Calculations on orthorhombic Y3BiAs (No. 62) with r2SCAN+rVV10 yield a unit-cell volume (20 atoms) of 550.6 Å³ and a volume per atom of 27.53 Å³.
With PBE, we obtain for NaBaUTe3 (C2/m) a volume of the unit cell of 881.0 Å³ and a number of atoms in the cell of 24.
Calculations on Y6GeAs2Te3 (C2/m) with r2SCAN+rVV10 yield a unit cell volume (24 atoms) of 644.9 Å³.
With r2SCAN, we obtain for Ni7B (C2/m) a cell volume of 946.6 Å³, a number of atoms in the cell of 96 and a volume per atom of 9.860 Å³.
With vdW-DF-cx, we obtain for tetragonal CsTl2NbSe4 (No. 121) a unit cell volume (Z = 2) of 532.4 Å³.
Calculations on tetragonal CsRb2Au3 (No. 123) with PET-OMat-S (machine-learned potential) yield a volume of the conventional unit cell of 231.0 Å³ and a number of atoms in the cell of 6.
Calculations on Al4Te3S (P63mc) with r2SCAN+rVV10 yield a volume of the conventional unit cell (16 atoms) of 460.3 Å³ and a volume per atom of 28.77 Å³.
Calculations on orthorhombic NiAg3 (No. 65) with PBE yield a cell volume (Z = 2) of 128.3 Å³ and a volume per atom of 16.04 Å³.
Calculations on AgCu3O4 (Cmmm) with r2SCAN yield a conventional cell volume of 187.7 Å³ and a number of atoms in the cell of 16.
With PET-MAD-S 1.6 (machine-learned potential), we obtain for tetragonal Ti3InAl2 (No. 123) a unit-cell volume (Z = 1) of 102.5 Å³.
With PBE, we obtain for hexagonal BiCu (No. 194) a volume of the conventional unit cell of 87.88 Å³ and a number of atoms in the cell of 4.
With r2SCAN, we obtain for orthorhombic Mg4Ga (No. 74) a unit-cell volume of 415.6 Å³, a number of atoms in the cell of 20 and a volume per atom of 20.78 Å³.
Calculations on trigonal SrInGeH (No. 156) with PBEsol yield a unit cell volume (4 atoms) of 83.84 Å³.
With r2SCAN, we obtain for tetragonal CoRu3Ir12 (No. 123) a volume of the conventional unit cell (Z = 1) of 222.4 Å³.
With PBEsol, we obtain for HfTi3Si2C6 (P3m1) a conventional cell volume of 149.1 Å³ and a number of atoms in the cell of 12.
With SevenNet-0 (machine-learned potential), we obtain for Pd2Zn3 (P-3m1) a volume of the conventional unit cell (5 atoms) of 82.77 Å³ and a volume per atom of 16.55 Å³.
Calculations on tetragonal FeCoNi2Pt4 (No. 139) with r2SCAN yield a unit cell volume of 214.7 Å³ and a number of formula units Z of 2.
With PBE, we obtain for K6Si2O7 (P21/c) a volume of the conventional unit cell of 532.6 Å³ and a number of formula units Z of 2.
With rVV10, we obtain for triclinic ScPS4 (No. 2) a unit cell volume of 266.5 Å³, a number of atoms in the cell of 12 and a volume per atom of 22.21 Å³.
Calculations on Ag (Fm-3m) with RPBE yield a conventional cell volume of 75.25 Å³ and a number of atoms in the cell of 4.
With r2SCAN, we obtain for hexagonal Mg3Sc3Rh2 (No. 189) a unit-cell volume of 158.2 Å³ and a number of atoms in the cell of 8.
With r2SCAN, we obtain for B2 AuCd (No. 221) a unit-cell volume of 37.86 Å³, a number of atoms in the cell of 2 and a volume per atom of 18.93 Å³.
Calculations on hexagonal La2CuZnSi2 (No. 187) with r2SCAN yield a conventional cell volume of 132.5 Å³, a number of atoms in the cell of 6 and a volume per atom of 22.08 Å³.
Calculations on rhombohedral ScInSi2Se6 (No. 146) with r2SCAN+rVV10 yield a cell volume V (hexagonal axes) of 742.2 Å³ and a number of atoms in the cell of 30.
Calculations on Ga(SeO4)F (C2/c) with HSE06 yield a unit cell volume (28 atoms) of 360.9 Å³.
Calculations on cubic TiS2 with r2SCAN yield a unit cell volume (Z = 16) of 943.7 Å³.
With r2SCAN+rVV10, we obtain for rhombohedral Ti2PTe2 (No. 166) a cell volume (hexagonal axes, Z = 3) of 331.8 Å³ and a volume per atom of 22.12 Å³.
With HSE06, we obtain for cubic Co2Sn3Ge (No. 224) a cell volume of 214.3 Å³ and a number of formula units Z of 2.
With PBE, we obtain for tetragonal PbCdS2 (No. 123) a unit cell volume of 95.73 Å³ and a number of formula units Z of 1.
With r2SCAN, we obtain for trigonal NaPbIrI6 (No. 149) a unit-cell volume of 374.3 Å³, a number of atoms in the cell of 9 and a volume per atom of 41.59 Å³.
Calculations on orthorhombic Co2PtCu (No. 47) with PET-OMat-S (machine-learned potential) yield a cell volume V (4 atoms) of 49.89 Å³ and a volume per atom of 12.47 Å³.
With r2SCAN+D3(BJ)-ATM+SOC, we obtain for A15 Ta3Si a cell volume of 131.3 Å³, a number of atoms in the cell of 8 and a volume per atom of 16.41 Å³.